First-principles data

Q: What does HSE06 hybrid DFT give for 6H-ZnS in P63mc, no. 186?
A: The theoretical minimum direct band gap is 3.40 eV and the theoretical energy gap including spin-orbit interaction is 3.38 eV.
Experiment gives ZnS (P63mc) a band gap of 3.84 eV (6H).

Q: What does HSE06 hybrid DFT give for IrBaLi2Cl8 in P-1, no. 2?
A: The theoretical minimum direct band gap is 1.51 eV.

Task: estimate the HSE06 hybrid DFT result for PaI4Cl in I4/m, no. 87.
Answer: theoretical minimum direct band gap 2.43 eV, theoretical energy gap including spin-orbit interaction 2.00 eV and theoretical minimum vertical band gap in the presence of SOC 2.08 eV

Task: estimate the HSE06+D3 result for ordered Sb2Te1.5S1.5 in Pmc21, no. 26.
Answer: theoretical minimum direct band gap 1.31 eV, theoretical energy gap including spin-orbit interaction 1.07 eV, mass density 5.78 g/cm^3 and energy above the convex hull of competing phases 48 meV atom⁻¹

Q: What does HSE06 hybrid DFT give for ScIn3N4 in Cm?
A: The theoretical minimum direct band gap is 1.70 eV.

Q: What does HSE06 hybrid DFT give for BaGeO4H2 in Cc, no. 9?
A: The theoretical minimum direct band gap is 5.90 eV and the theoretical energy gap including spin-orbit interaction is 5.86 eV.

Q: What does HSE06 hybrid DFT give for HfCl2 in P63/mmc, no. 194?
A: The theoretical minimum direct band gap is 2.26 eV.

Task: estimate the HSE06 hybrid DFT result for CdBeTe2 in Pna21.
Answer: theoretical minimum direct band gap 2.74 eV

Task: estimate the HSE06 hybrid DFT result for WZnCa2O6 in C2/m, no. 12.
Answer: theoretical minimum direct band gap 4.65 eV, theoretical energy gap including spin-orbit interaction 4.43 eV and theoretical minimum vertical band gap in the presence of SOC 4.51 eV

Task: estimate the HSE06 hybrid DFT result for C8H7CuIN3 in P-1.
Answer: theoretical minimum direct band gap 2.67 eV, theoretical energy gap including spin-orbit interaction 2.57 eV and theoretical minimum vertical band gap in the presence of SOC 2.62 eV

Task: estimate the HSE06 hybrid DFT result for Al2CuSiBS7 in P31, no. 144.
Answer: theoretical minimum direct band gap 2.65 eV

Task: estimate the HSE06 hybrid DFT result for Re6Eu2S11 in R-3c, no. 167.
Answer: theoretical minimum direct band gap 2.18 eV and theoretical energy gap including spin-orbit interaction 1.76 eV